Simulation summary

| Crystal | Space group | Method | Largest atomic moment [μB] | Magnetisation [T] | Size of the spin polarisation at Fermi level [%] | Lead of parallel spins over the best other order [meV per magnetic atom] |
|---|---|---|---|---|---|---|
| Fe3NiAs2 | Pm | r2SCAN | 3.02 | 0.00 | 0.0 | -35 |